DFT results

orthorhombic Y2CoSnO6 [Pmc21]; PET-OMat, harmonic, at constant volume, on a structure that the potential relaxed and DFT didn't; harmonic heat capacity at 298 K by a learned potential: 203 J/(mol K)
cubic Tb4Ir7Ge6 [Im-3m]; r2SCAN (remark: 4f levels left out); energy above hull: 0.0 meV/atom; states at Fermi level: 0.30 per eV per atom; unenhanced Sommerfeld coefficient: 12.1 mJ/(mol K²); density: 13.69 g/cm³; formation energy with spin-orbit coupling: -0.942 eV/atom
monoclinic Co4RhS8 [C2/m]; r2SCAN; energy above hull: 70 meV/atom; cohesive energy: 4.15 eV/atom; states at Fermi level: 0.63 per eV per atom; unenhanced Sommerfeld coefficient: 19.2 mJ/(mol K²); density: 4.93 g/cm³
NiPt [R-3m]; PBEsol+DMFT; electronic heat capacity coefficient γ: 19.520 mJ/(mol K²); vs measured: Pt0.5Ni0.5 (alloy, disordered fcc, Fm-3m): Sommerfeld coefficient 12.81 mJ/(mol K²) (polycrystal, disordered, low-temperature specific heat)
La2MgHf [P4/mmm]; r2SCAN; energy above hull: 170 meV/atom; cohesive energy: 3.88 eV/atom; states at Fermi level: 0.98 per eV per atom; unenhanced Sommerfeld coefficient: 9.24 mJ/(mol K²); density: 6.71 g/cm³; formation energy with spin-orbit coupling: 0.100 eV/atom
monoclinic Sc4Cr2Al3C3 [C2/c]; r2SCAN; energy above hull: 126 meV/atom; cohesive energy: 5.14 eV/atom; states at Fermi level: 0.35 per eV per atom; unenhanced Sommerfeld coefficient: 10.0 mJ/(mol K²); density: 3.76 g/cm³
rhombohedral Zn2In2Ga15 [R-3m]; r2SCAN; energy above hull: 139 meV/atom; cohesive energy: 2.51 eV/atom; states at Fermi level: 0.40 per eV per atom; unenhanced Sommerfeld coefficient: 17.9 mJ/(mol K²); density: 6.26 g/cm³
YCoAlGa [Cmc21]; PBEsol+DMFT; electronic heat capacity coefficient γ: 9.224 mJ/(mol K²)